When Ag<sub>3</sub>SF (No. 146) is calculated with GGA-PBEsol, the elastic stiffness c13 is 46.81 GPa, the elastic stiffness c33 is 67.67 GPa, the elastic stiffness c44 is 16.04 GPa, the Voigt-Reuss-Hill Poisson ratio ν<sub>VRH</sub> is 0.393, the longitudinal sound velocity v<sub>l</sub> (polycrystalline) is 3.365 km s⁻¹ and the transverse elastic wave velocity in the polycrystal is 1.415 km s⁻¹. We ran GGA-PBEsol on RbKZn2P2 (P-3m1) and found that its elastic stiffness c13 is 11.11 GPa, its elastic stiffness c33 is 54.82 GPa, its elastic stiffness c44 is 17.92 GPa, its Voigt-Reuss-Hill Poisson ratio ν<sub>VRH</sub> is 0.216, its longitudinal sound velocity v<sub>l</sub> (polycrystalline) is 4.704 km s⁻¹ and its transverse elastic wave velocity in the polycrystal is 2.831 km s⁻¹. When K<sub>2</sub>TiH<sub>6</sub> (No. 189) is calculated with WC, the elastic stiffness c13 is 10.35 GPa, the elastic stiffness c33 is 122.5 GPa, the elastic stiffness c44 is 20.87 GPa, the Voigt-Reuss-Hill Poisson ratio ν<sub>VRH</sub> is 0.229, the longitudinal sound velocity v<sub>l</sub> (polycrystalline) is 5.964 km s⁻¹ and the transverse elastic wave velocity in the polycrystal is 3.535 km s⁻¹. When ordered Sc<sub>0.8</sub>In<sub>0.2</sub>N (No. 87) is calculated with GGA-PBEsol, the elastic stiffness c13 is 120.4 GPa, the elastic stiffness c33 is 377.6 GPa, the elastic stiffness c44 is 153.9 GPa, the Voigt-Reuss-Hill Poisson ratio ν<sub>VRH</sub> is 0.219, the longitudinal sound velocity v<sub>l</sub> (polycrystalline) is 8.640 km s⁻¹ and the transverse elastic wave velocity in the polycrystal is 5.182 km s⁻¹. When Mg2NbIn (P4/mmm) is calculated with GGA-PBEsol, the elastic stiffness c13 is 44.84 GPa, the elastic stiffness c33 is 146.3 GPa, the elastic stiffness c44 is 63.88 GPa, the ħω_p (directional average) is 3.770 eV, the basal-plane Drude plasma energy ħω_p is 3.855 eV and the c-axis unscreened plasma energy is 3.594 eV. We ran r²SCAN on VGe2 (I4/mmm) and found that its elastic stiffness c13 is 75.66 GPa, its elastic stiffness c33 is 298.3 GPa, its elastic stiffness c44 is 151.5 GPa, its Voigt-Reuss-Hill Poisson ratio ν<sub>VRH</sub> is 0.187, its longitudinal sound velocity v<sub>l</sub> (polycrystalline) is 6.311 km s⁻¹ and its transverse elastic wave velocity in the polycrystal is 3.914 km s⁻¹. When MgGdPtGe<sub>2</sub> (No. 119) is calculated with HSE, the elastic stiffness c13 is 72.72 GPa, the elastic stiffness c33 is 191.5 GPa, the elastic stiffness c44 is 69.83 GPa, the maximum spin magnetic moment on a single atom is 7.097 μ_B, the Voigt-Reuss-Hill Poisson ratio ν<sub>VRH</sub> is 0.263 and the longitudinal sound velocity v<sub>l</sub> (polycrystalline) is 4.470 km s⁻¹. We ran SOGGA on RbScHgF<sub>6</sub> (No. 149) and found that its elastic stiffness c13 is 18.22 GPa, its elastic stiffness c33 is 22.76 GPa, its elastic stiffness c44 is 10.70 GPa and its Voigt-Reuss-Hill Poisson ratio ν<sub>VRH</sub> is 0.345.